Calculated properties

## TiMn2B4 (space group Immm)
DFT-r2SCAN results
remark: metallic, and in good metals electrons carry most of the heat
Pugh's ductility index (B/G): 1.09
vl: 9.75 km/s
transverse wave speed cT: 6.27 km/s
average sound velocity: 6.88 km/s
T_Debye: 1004 K
minimum lattice thermal conductivity: 3.0 W m⁻¹ K⁻¹

## 2H-niobium disulfide
r2SCAN+rVV10 results
elastic stiffness constant C11: 193 GPa
elastic stiffness constant C12: 62.8 GPa
elastic stiffness constant C13: 8.4 GPa
elastic stiffness constant C33: 45.2 GPa
elastic stiffness constant C44: 13.8 GPa

## Zr2Mn3Al (space group P63/mmc)
DFT-r2SCAN results
shear modulus: 78.7 GPa
modulus of elasticity: 183 GPa
Poisson's ratio: 0.16
theoretical density: 6.13 g/cm3
bulk modulus: 89.8 GPa
Ranganathan–Ostoja-Starzewski anisotropy index: 0.04

## MnCo3 (space group Immm)
DFT-r2SCAN results
average net Bader charge per Mn atom: 0.45 e
average net Bader charge per Co atom: -0.15 e

## BaMo4O8(PO4)2 (space group I-42m), C on O's site, site 8i at 0.13 0.13 0.59
DFT-HSE06 results
remark: further charges may be stable
ε(-1/0) − Ev: 2.22 eV
Ec − ε(-1/0): 0.99 eV
ε(-2/-1) − Ev: 3.11 eV
Ec − ε(-2/-1): 0.10 eV

## MgB2C2 (space group #64), interstitial H, in the growth that favours it most
r2SCAN with HSE06 band edges results
midgap formation energy: 1.38 eV

## Cu2CdGeTe4 (space group I-42m)
r2SCAN+rVV10 results
computed energy gap: 0.2 eV

## C3H6AuIN2S (space group #14)
r2SCAN+rVV10 results
hydrostatic pressure coefficient of the energy gap: -331 meV/GPa
computed ∂Eg/∂(ln V): 4.76 eV
computed logarithmic volume derivative of the minimum direct bandgap: 4.17 eV
bulk modulus: 14.4 GPa

## ScHfTi2N4 (space group #10)
DFT-r2SCAN results
elastic stiffness constant C46: 19.7 GPa

## Zn4Ga4Al (space group I4/mmm)
DFT-r2SCAN results
Zn 3d PDOS at EF (states/eV/Zn atom): 0.011
Ga 4s PDOS at EF (states/eV/Ga atom): 0.11
Ga 4p PDOS at EF (states/eV/Ga atom): 0.30
Al 3p PDOS at EF (states/eV/Al atom): 0.22

## Na2HfI6 (space group R-3)
rVV10 results
lowest zone-centre optic mode frequency (negative when imaginary): 29.23 cm⁻¹

## Hf2ZrTiN4 (space group #166)
PET-MAD-S 1.6 (machine-learned potential) results
compression modulus: 223 GPa